Calculated properties

With r²SCAN, we obtain for CoCu4In [F-43m] (remark: doubtful: the cells may be in different spin or electronic states, so their differences needn't come from the stated change; another spin order may be lower) a net magnetic moment per formula unit of 1.72 μB. With r²SCAN, we obtain for the Pt-Ni compound Pt$_{5}$Ni$_{2}$ [I4/mmm, #139] (remark: another spin order may be lower) a net magnetic moment per formula unit of 3.14 μB. With HSE06+D3, we obtain for LiMnF4 [P21/c] a net magnetic moment per formula unit of 0.00 μB. Calculations on PdZr2S4 [C2/m] with r²SCAN yield a net magnetic moment per formula unit of 0.00 μB. Calculations on Sc$_{5}$HfN$_{4}$ (scandium hafnium nitride) [C2/m, #12] with GGA-PBEsol yield a net magnetic moment per formula unit of 0.00 μB. With r²SCAN+rVV10, we obtain for HgGaAlTe$_{4}$ (mercury gallium aluminum telluride) [I$\bar{4}$, #82] a net magnetic moment per formula unit of 0.00 μB. With r²SCAN+rVV10, we obtain for CaLaAs2 [P4/mmm] a net magnetic moment per formula unit of 0.00 μB. With r²SCAN+rVV10, we obtain for Tl(AsF6)F2 [P1] a net magnetic moment per formula unit of 0.00 μB. With r²SCAN, we obtain for the Mg-Ag-Cd compound Mg$_{2}$AgCd$_{8}$ [P4/mmm, #123] a net magnetic moment per formula unit of 0.00 μB. With r²SCAN+rVV10, we obtain for MgAu$_{2}$S$_{2}$ (magnesium gold sulfide) [P4$_{1}$2$_{1}$2, #92] a net magnetic moment per formula unit of 0.00 μB. With r²SCAN+rVV10, we obtain for TaS$_{2}$ (tantalum sulfide) [R$\bar{3}$m, #166] a net magnetic moment per formula unit of 0.00 μB. With r²SCAN, we obtain for PtOF$_{2}$ [Cmc2$_{1}$, #36] a net magnetic moment per formula unit of 0.00 μB. Calculations on Tl$_{3}$SbO$_{4}$ [P2/c, #13] with r²SCAN+rVV10 yield a net magnetic moment per formula unit of 0.00 μB. With r²SCAN, we obtain for Ti$_{3}$C$_{2}$ (titanium carbide) [C2/m, #12] a net magnetic moment per formula unit of 0.00 μB. With r²SCAN, we obtain for the Ru-Co-Ga compound RuCo$_{2}$Ga [Fm$\bar{3}$m, #225] a net magnetic moment per formula unit of 4.86 μB. Calculations on MnNi6Be3Si2 [P4/nmm] with revTPSS (remark: the magnetic order is undecided) yield a net magnetic moment per formula unit of 4.27 μB. With SCAN, we obtain for MnPt$_{7}$Si$_{2}$ (manganese platinum silicide) [I4/mmm, #139] (remark: other calculations of this phase find no net moment) a net magnetic moment per formula unit of 4.48 μB. With r²SCAN+rVV10, we obtain for InTaS$_{3}$I [P2$_{1}$/m, #11] a net magnetic moment per formula unit of 0.00 μB. With r²SCAN, we obtain for Mo$_{3}$MnIn$_{2}$C$_{2}$ (molybdenum manganese indium carbide) [P3m1, #156] (remark: another spin order may be lower) a net magnetic moment per formula unit of 2.31 μB. Calculations on LaCu$_{2}$F$_{6}$ (lanthanum copper fluoride) [C2/m, #12] with HISS yield a net magnetic moment per formula unit of 1.00 μB. With r²SCAN, we obtain for the Mo-Be compound MoBe [Cmcm, #63] a net magnetic moment per formula unit of 0.00 μB. With r²SCAN, we obtain for TaRhGe (tantalum rhodium germanide) [F$\bar{4}$3m, #216] a net magnetic moment per formula unit of 0.00 μB. With r²SCAN, we obtain for LiV$_{2}$Br$_{2}$Cl$_{4}$ [Pnn2, #34] a net magnetic moment per formula unit of 5.00 μB. With GGA-PBEsol, we obtain for the Sc-Zr-Mn compound ScZrMn$_{4}$ [F$\bar{4}$3m, #216] (remark: other calculations of this phase find no net moment) a net magnetic moment per formula unit of 1.86 μB. With r²SCAN, we obtain for ZrMoO$_{5}$ (zirconium molybdenum oxide) [C2/c, #15] a net magnetic moment per formula unit of 0.00 μB. With GGA-PBE, we obtain for TiSe (titanium selenide) [Pnma, #62] a net magnetic moment per formula unit of 0.00 μB. Calculations on the Fe-Ir compound Fe$_{13}$Ir$_{3}$ [P4/mmm, #123] with r²SCAN yield a net magnetic moment per formula unit of 38.75 μB. With rev-vdW-DF2, we obtain for Nb$_{2}$PdSe$_{6}$ (niobium palladium selenide) [Cmc2$_{1}$, #36] a net magnetic moment per formula unit of 0.00 μB. With r²SCAN+rVV10, we obtain for LiZnPO4·H2O [Pna21] a net magnetic moment per formula unit of 0.00 μB. With GGA-PBEsol, we obtain for the Sr-Pt-Ag compound SrPtAg$_{4}$ [P$\bar{6}$m2, #187] a net magnetic moment per formula unit of 0.00 μB. With r²SCAN, we obtain for Y2BO3N [P3m1] a net magnetic moment per formula unit of 0.00 μB. With r²SCAN, we obtain for CuGaGeSiAs$_{4}$ [I$\bar{4}$, #82] a net magnetic moment per formula unit of 0.00 μB.